DFT results

| formula | space group | case | theory | remark | surface electron affinity (EA) [eV] | experiment |
|---|---|---|---|---|---|---|
| monoclinic aluminium niobate | #12 | (100) face, terminated by O over Nb, from the bulk band edges | r2SCAN | - | 6.4 | - |
| barium copper sulfur fluoride | #129 | (100) face, slab thickness = 4.0 Å | HSE06 | - | 2.3 | - |
| Ce3Si2S8Br | #15 | (110) face, terminated by half a layer of Br over Ce, from the bulk band edges | r2SCAN | - | 4.3 | - |
| RuP3 | P-1 | (100) surface, ending in P over 2 P, from the bulk band edges | r2SCAN | - | 4.1 | - |
| K2H7P3O9 | #2 | (010) face, terminated by H over KH, from the bulk band edges | HSE06 | - | -0.9 | - |
| BaMoO3(SeO3) | P21/c | (010) surface, ending in half a plane of O over O, Mo, half a plane of O and Se, from the bulk band edges | HSE06 | - | 4.5 | - |
| Ba2As2S5 | #29 | (100) face, terminated by S (out of AsS) over As (out of AsS) and S, from the bulk band edges | HSE06 | - | 3.8 | - |
| 1T-SnSe2 | P-3m1 | (0001) surface, ending in Se over Sn, from the bulk band edges | r²SCAN+rVV10 | - | 5.4 | SnSe2 (P-3m1): surface electron affinity 5.18 eV (n-type) |
| Zn2CdMgS4 | #121 | (110) face, terminated by MgCdS2 over Zn2S2, from the bulk band edges | HSE06 | - | 3.4 | - |
| potassium heptafluoroprotactinate(V) | #15 | (20-1) face, terminated by half a layer of F over F, from the bulk band edges | r2SCAN | - | 4.0 | - |
| RbCr3S5 | C2/m | (001) surface, ending in half a plane of Cr over S, from the bulk band edges | HSE06 | - | 2.7 | - |
| Bi2Sb4SeTe8 | #8 | freestanding sheet, number of layers: 2 | HSEsol | doubtful | 4.3 | - |
| ordered Mg0.5Hg0.5S | #156 | (10-10) face, terminated by MgS over HgS, from the bulk band edges | HSE06 | - | 4.5 | - |
| SnInCuSe4 | #82 | (001) face, terminated by 2 Se over CuIn, from the bulk band edges | HSE06 | - | 4.7 | - |
| Zn2La2SbAsO2 | #99 | (001) face, terminated by half a layer of Sb over 2 Zn, from the bulk band edges | HSE06 | - | 4.4 | - |
| SnAu3P7 | #11 | (010) face, terminated by AuSnP over Au, from the bulk band edges | r2SCAN | - | 4.2 | - |